Calculated properties

Zn2SnO4 (space group P4122), electrons / HSE06+SOC / peak thermoelectric power factor per relaxation time at 300 K 2.1 ×10¹⁰ W/(m K² s) / peak thermoelectric power factor per relaxation time at 600 K 5.8 ×10¹⁰ W/(m K² s) / peak thermoelectric power factor per relaxation time at 900 K 11 ×10¹⁰ W/(m K² s)
Ag3TaTe2Se2 (space group Cmm2), p-type transport / r2SCAN+SOC / maximum power factor divided by relaxation time at 300 K with a Seebeck coefficient magnitude of at least 100 μV/K 2.8 ×10¹⁰ W/(m K² s) / maximum power factor divided by relaxation time at 600 K with a Seebeck coefficient magnitude of at least 100 μV/K 21 ×10¹⁰ W/(m K² s)
CsLaS2 (space group R-3m), p-type transport / r2SCAN+SOC / peak thermoelectric power factor per relaxation time at 300 K 26 ×10¹⁰ W/(m K² s) / peak thermoelectric power factor per relaxation time at 600 K 46 ×10¹⁰ W/(m K² s) / peak thermoelectric power factor per relaxation time at 900 K 54 ×10¹⁰ W/(m K² s)
YCuHfS4 (space group Imma), p-type transport / HSE06+SOC / maximum power factor divided by relaxation time at 300 K with a Seebeck coefficient magnitude of at least 100 μV/K 4.1 ×10¹⁰ W/(m K² s) / maximum power factor divided by relaxation time at 600 K with a Seebeck coefficient magnitude of at least 100 μV/K 27 ×10¹⁰ W/(m K² s)
Pr2O2Se (space group P-3m1), p-type transport / HSE / peak thermoelectric power factor per relaxation time at 300 K 13 ×10¹⁰ W/(m K² s) / peak thermoelectric power factor per relaxation time at 600 K 30 ×10¹⁰ W/(m K² s) / peak thermoelectric power factor per relaxation time at 900 K 43 ×10¹⁰ W/(m K² s)
Ca4P2Se (space group Fd-3m), p-type transport / HSE06+SOC / peak thermoelectric power factor per relaxation time at 300 K 63 ×10¹⁰ W/(m K² s) / peak thermoelectric power factor per relaxation time at 600 K 69 ×10¹⁰ W/(m K² s) / peak thermoelectric power factor per relaxation time at 900 K 70 ×10¹⁰ W/(m K² s)
InGaSnF6 (space group P3m1), n-type conduction / HSE06+SOC / peak thermoelectric power factor per relaxation time at 300 K 5.1 ×10¹⁰ W/(m K² s) / peak thermoelectric power factor per relaxation time at 600 K 18 ×10¹⁰ W/(m K² s) / peak thermoelectric power factor per relaxation time at 900 K 35 ×10¹⁰ W/(m K² s)
TlHg5Cl11 (space group C2/m), n-type conduction / r2SCAN+SOC / peak thermoelectric power factor per relaxation time at 300 K 4.1 ×10¹⁰ W/(m K² s) / peak thermoelectric power factor per relaxation time at 600 K 11 ×10¹⁰ W/(m K² s) / peak thermoelectric power factor per relaxation time at 900 K 18 ×10¹⁰ W/(m K² s)
Cu2CdGeTe2S2 (space group C2), p-type transport / r2SCAN+SOC (remark: The undoped crystal's own electrons and holes change the coefficient by 10 μV/K or more up to 10¹⁸ per cm³ at 600 K and up to 10¹⁹ at 900 K, and the second set's often at heavier doping and lower temperature too. Those values, of which some even have their sign reversed, hang on the gap, and on giving electrons and holes the same relaxation time. r2SCAN usually makes a gap too narrow. HSE06 gives these bands a gap of 0.97 eV) / maximum power factor divided by relaxation time at 300 K with a Seebeck coefficient magnitude of at least 100 μV/K 7.3 ×10¹⁰ W/(m K² s)
Ba3SnO4 (space group Pmn21), electrons / r2SCAN+SOC / peak thermoelectric power factor per relaxation time at 300 K 11 ×10¹⁰ W/(m K² s) / peak thermoelectric power factor per relaxation time at 600 K 29 ×10¹⁰ W/(m K² s) / peak thermoelectric power factor per relaxation time at 900 K 46 ×10¹⁰ W/(m K² s)
NaBS2O8 (space group P2/c), p-type transport / HSE06+SOC (remark: The holes are so heavy that they may hop rather than move in bands, which the calculation assumes) / peak thermoelectric power factor per relaxation time at 300 K 4.9 ×10¹⁰ W/(m K² s) / peak thermoelectric power factor per relaxation time at 600 K 7.0 ×10¹⁰ W/(m K² s) / peak thermoelectric power factor per relaxation time at 900 K 7.8 ×10¹⁰ W/(m K² s)
BaAg2SnTeS3 (space group P1), n-type conduction / HSE06+SOC / maximum power factor divided by relaxation time at 300 K with a Seebeck coefficient magnitude of at least 100 μV/K 2.6 ×10¹⁰ W/(m K² s)
HfTiSe4 (space group P2/m), p-type transport / r2SCAN+SOC (remark: The undoped crystal's own electrons and holes change the coefficient by 10 μV/K or more up to 10¹⁹ per cm³ at 300 K, up to 10²⁰ at 600 K and up to 10²⁰ at 900 K, and the second set's often at heavier doping and lower temperature too. Those values hang on the overlap, and on giving electrons and holes the same relaxation time. r2SCAN can close a real gap. HSE06 gives these bands a gap of 0.27 eV) / peak thermoelectric power factor per relaxation time at 300 K 5.6 ×10¹⁰ W/(m K² s) / peak thermoelectric power factor per relaxation time at 600 K 16 ×10¹⁰ W/(m K² s) / peak thermoelectric power factor per relaxation time at 900 K 31 ×10¹⁰ W/(m K² s)
Ca2HfSnO6 (space group P21/c), electrons / r2SCAN+SOC / peak thermoelectric power factor per relaxation time at 300 K 11 ×10¹⁰ W/(m K² s) / peak thermoelectric power factor per relaxation time at 600 K 32 ×10¹⁰ W/(m K² s) / peak thermoelectric power factor per relaxation time at 900 K 55 ×10¹⁰ W/(m K² s)
NbS4 (space group C2/c), p-type transport / r2SCAN+SOC (remark: The undoped crystal's own electrons and holes change the coefficient by 10 μV/K or more up to 10¹⁸ per cm³ at 900 K, and the second set's often at heavier doping and lower temperature too. Those values hang on the gap, and on giving electrons and holes the same relaxation time. r2SCAN usually makes a gap too narrow) / peak thermoelectric power factor per relaxation time at 300 K 19 ×10¹⁰ W/(m K² s) / peak thermoelectric power factor per relaxation time at 600 K 35 ×10¹⁰ W/(m K² s) / peak thermoelectric power factor per relaxation time at 900 K 43 ×10¹⁰ W/(m K² s)
BaZnPb (space group P6_3/mmc), p-type transport / r2SCAN+SOC (remark: The undoped crystal's own electrons and holes change the coefficient by 10 μV/K or more up to 10²⁰ per cm³ at 300 K, up to 10²⁰ at 600 K and up to 10²¹ at 900 K, and the second set's often at heavier doping and lower temperature too. Those values, of which some even have their sign reversed, hang on the overlap, and on giving electrons and holes the same relaxation time. r2SCAN can close a real gap) / peak thermoelectric power factor per relaxation time at 300 K 1.7 ×10¹⁰ W/(m K² s) / peak thermoelectric power factor per relaxation time at 600 K 5.3 ×10¹⁰ W/(m K² s) / peak thermoelectric power factor per relaxation time at 900 K 7.7 ×10¹⁰ W/(m K² s)